Within PBEsol+DMFT at 600 K with a fixed double counting, TiGeSi [Cmcm, no. 63] (double counting: fixed, bands: pbesol, kelvin: 600) is found to have a magnetic-ion PDOS normalized to the total DOS at the poorer DMFT gap edge (0 when the gap is absent or determined by a wide band) of 0.00 % and an electronic heat capacity coefficient by DMFT of 2.4 mJ/(mol K²).
Within PBEsol+DMFT at 600 K with a fixed double counting, Ti4NbC4 [I4/m] is found to have a magnetic-ion PDOS normalized to the total DOS at the poorer DMFT gap edge (0 when the gap is absent or determined by a wide band) of 0.00 % and an electronic heat capacity coefficient by DMFT of 10.386 mJ/(mol K²).